With HSE06@PBE, we obtain for ilmenite NaSbO3 (R-3) a calculated band gap of 4.53 eV. When it is measured, the band gap is 3.6 eV (ilmenite).
With hybrid DFT (HSE06), we obtain for the sodium lithium copper oxide NaLiCu2O4 (P-1, #2) a calculated band gap of 2.38 eV.
Calculations on RuS2 (ruthenium(IV) sulfide) (Pa-3, #205) (lattice fixed to that of RuSe2) with DFT-PBEsol yield a calculated band gap of 0.51 eV. In experiments on unstrained RuS2 (Pa-3), the band gap is 1.4 eV.
Calculations on HgZn2SSe2 (I-4m2, #119) with HSE06@PBE yield a calculated band gap of 1.38 eV.
Calculations on the hafnium platinum silicide HfPtSi (F-43m, #216) (-1.2% isotropic strain within the (001) plane) with HSE06@PBE yield a calculated band gap of 1.53 eV.
Calculations on BiHgO2I (C2/c, #15) with r2SCAN+rVV10 yield a calculated band gap of 1.71 eV.
With GW (G0W0 from PBE), we obtain for galena (lead monosulfide) a calculated band gap of 0.61 eV. Experimentally, PbS (Fm-3m) has a band gap of 0.41 eV (direct).
Calculations on Mo3Se2I2 (R3, #146) with hybrid DFT (HSE06) yield a calculated band gap of 2.03 eV.
With DFT (r2SCAN), we obtain for UV2O8 (uranyl metavanadate) (Cmm2, #35) a calculated band gap of 1.52 eV.
With DFT-PBEsol, we obtain for cubic trilithium antimonide (-0.8% axial strain in the [110] direction) a calculated band gap of 0.69 eV. In the lab, unstrained Li3Sb (β, Fm-3m) shows a band gap of 1.25 eV.
With hybrid DFT (HSE06), we obtain for BaCa2Br6 (Pnma) a calculated band gap of 5.94 eV.
With HSE06@PBE, we obtain for K3OI (Pm-3m) a calculated band gap of 2.64 eV.
With hybrid DFT (HSE06), we obtain for LiAuAs2I8 (C2) a calculated band gap of 2.17 eV.
With hybrid DFT (HSE06), we obtain for SbTeI (antimony telluride iodide) (R3m, #160) a calculated band gap of 1.23 eV. As measured, SbTeI (phase not stated) has an optical gap of 1.28 eV (in the basal plane, light polarised E perpendicular to c).
Calculations on Cs2PdCl4 (P4/mmm) with hybrid DFT (HSE06) yield a calculated band gap of 3.36 eV.
Calculations on Li3CrO3F (Pm-3m, #221) with r2SCAN+U yield a calculated band gap of 0.00 eV.